Calculated properties

At the r2SCAN+rVV10 level, Co3In3P4 [P21] shows a ρ<sub>calc</sub> of 6.61 g/cm³, a decomposition energy ΔE<sub>d</sub> (compound minus competing phases) of 70 meV atom⁻¹, an E<sub>coh</sub> of 4.03 eV atom⁻¹ and an electronic DOS g(E<sub>F</sub>) of 0.28 per eV per atom.
At the HSE06 + SOC level, holes in the valence band of Bi<sub>2</sub>Si<sub>3</sub>O<sub>9</sub> [P6<sub>3</sub>/m] shows a peak τ-scaled power factor σS²/τ at 600 K of 17 ×10¹⁰ W/(m K² s) and a peak τ-scaled power factor σS²/τ at 900 K of 26 ×10¹⁰ W/(m K² s).
At the r2SCAN+U level, weberite-type CrNiAg<sub>2</sub>F<sub>7</sub> [Imma] shows an electron band mass of 2.40 m₀.
At the r2SCAN+rVV10 level, ErHCl [R-3m] (remark: without LO-TO splitting) shows a maximum zone-center phonon frequency (no LO-TO splitting) of 1161 cm^-1.
According to vdW-DF2, TiTa2MoO6 [R3] has a net spin moment of 0.19 μB per atom.
According to r2SCAN+rVV10, amorphous Si84Ba6Al5B5 oxynitride with 22% N (remark: a learned potential made the glass) has a harmonic heat capacity at 100 K of 0.229 kJ/(kg K), a harmonic heat capacity at 150 K of 0.364 kJ/(kg K), a harmonic heat capacity at 200 K of 0.480 kJ/(kg K), a harmonic heat capacity at 250 K of 0.579 kJ/(kg K), a harmonic heat capacity at room temperature of 0.662 kJ/(kg K) and a harmonic heat capacity at 400 K of 0.790 kJ/(kg K).
At the LDA level, Pt<sub>2</sub>NiCoRu<sub>2</sub>V<sub>2</sub> [Pmmm] (superlattice with 1/1 periodicity) shows a density of states within about 0.4 eV of the Fermi energy of 0.947 states/eV per atom.
At the r2SCAN level, Li6CdTl5 [Immm] shows an ω<sub>p</sub> of 7.38 eV, a Fermi-surface rms average of v<sub>F</sub> of 11.6 ×10⁵ m/s, a λ × ρ<sub>0</sub> of 10.8 ×10⁻¹⁶ Ω m², a lowest plasma frequency ω<sub>p</sub> of 7.17 eV, an ω<sub>p</sub>,max of 7.63 eV and a ρ × λ (best axis) of 10.3 ×10⁻¹⁶ Ω m².
At the r2SCAN level, Fe7Ga12 [P-1] shows a D(E<sub>F</sub>) of 0.41 per eV per atom.
According to PET-OMat-S (machine-learned potential), Rh<sub>3</sub>Ir<sub>7</sub> [C2/m] has a cell volume per atom of 14.4 Å³ per atom.
According to r2SCAN+rVV10, SnPb<sub>7</sub>Te<sub>8</sub> [Fm-3m] has a one-dimensional rms displacement of Pb atoms at 0 K of 0.042 Å, a one-dimensional rms displacement of Sn atoms at 0 K of 0.050 Å and a one-dimensional rms displacement of Te atoms at 0 K of 0.042 Å.
At the r2SCAN level, InAg<sub>2</sub>Ge [Pmma] shows a theoretical energy band gap of 0.00 eV.
According to r2SCAN, Co4PtNi4 [I4/mmm] has a length of lattice vector a of 7.519 Å, a unit-cell edge length c of 3.568 Å, a ρ<sub>calc</sub> of 10.96 g/cm³, an avg. NN distance r<sub>NN</sub> of 2.422 Å, a minimum distance from Ni to its nearest neighbors of 2.434 Å and a distance from nickel to the furthest atom in its first coordination sphere of 2.589 Å.
At the r2SCAN+D3(BJ) level, Ag<sub>4</sub>Se<sub>3</sub> [I4<sub>1</sub>/amd] shows a cell volume per atom of 27.1 Å³ per atom.
According to r2SCAN, RuCoSr<sub>2</sub>O<sub>6</sub> [C2/m] has a cell volume per atom of 11.9 Å³ per atom.
At the r2SCAN+rVV10 level, CrSr<sub>3</sub>P<sub>3</sub> [Cmce] shows a m<sub>h</sub>* (∥ a) of 2.0 m₀, a hole mass along the b-axis of 2.2 m₀ and a c-axis hole effective mass of 3.1 m₀.
According to MACE-MPA-0 (machine-learned potential), AgCuSO<sub>4</sub> [I-4] (remark: without LO-TO splitting) has a maximum zone-center phonon frequency (no LO-TO splitting) of 973 cm^-1.
At the r2SCAN+rVV10 level, a tetragonal GeO<sub>2</sub> (110)/2H-AgAlO<sub>2</sub> (10-10) junction shows a work of separation of 0.47 J m⁻², a smallest cross-interface atomic separation of 2.48 Å and an interface dipole potential step ΔV of -0.02 eV.
At the r2SCAN level, Ba2PuTaO6 [Fm-3m] shows a magnitude of the Pu spin magnetic moment with spin-orbit coupling of 4.08 μ_B and a net spin moment with SOC of 4.84 μB per formula unit.
According to r2SCAN, Sc4NiRu2Sn [R-3m] has a bulk modulus K of 122 GPa.
At the SevenNet-0 (machine-learned potential) level, BeO [P4<sub>2</sub>/mnm] shows a formation energy per atom of -2.76 eV atom⁻¹. As measured, BeO (bromellite, P63mc) has a formation enthalpy of -609.4 kJ/mol (298.15 K).
According to r2SCAN + SOC, electrons in KCuThS3 [Cmcm] has a thermopower at room temperature for a doping level of 1e+18 cm⁻³ of -506 μV K⁻¹, a thermopower at room temperature for a doping level of 1e+19 cm⁻³ of -311 μV K⁻¹, a thermopower at room temperature for a doping level of 1e+20 cm⁻³ of -136 μV K⁻¹ and a thermopower at room temperature for a doping level of 1e+21 cm⁻³ of -36 μV K⁻¹.
According to r2SCAN, PtZr6N4 [Cmcm] has a reflectance at 450 nm of 50 %, a reflectance at 550 nm of 57 %, a reflectance at 633 nm of 62 % and a reflectance at 650 nm of 62 %.
According to r2SCAN, AgYTe<sub>2</sub>O<sub>8</sub> [I-4] (at 300 kelvin) has a cubic force at classical thermal amplitudes (% of harmonic) of 16, a percentage of the inverse lifetime of heat-carrying phonons due to four-phonon collisions of 5 and a coherences' conductivity κ<sub>C</sub> as a percentage of total lattice thermal conductivity of 17.